formula; space group; case; theory; result
SrPb5S6; #12; -; PET-OMat-S (machine-learned potential); K0 51 GPa
TaTi2Se6; #12; -2.4% (001) biaxial strain; rVV10; theoretical energy gap 0.00 eV
Pd3Te4; #141; Pt incorporated on the Pd sublattice (4-fold site), 1 out of 12; r2SCAN+rVV10; density of states within about 0.4 eV of the Fermi energy 0.524 states/eV per atom
C13H17ClN4O; #2; -; r2SCAN+rVV10 shifted to the HSE06 gap; "zero-frequency electronic refractive index 1.73; electronic dielectric constant 3.00; index of refraction at 589 nm 1.78; optical birefringence (λ → ∞) 0.384; birefringence at 589 nm 0.461; reciprocal dispersive power 17"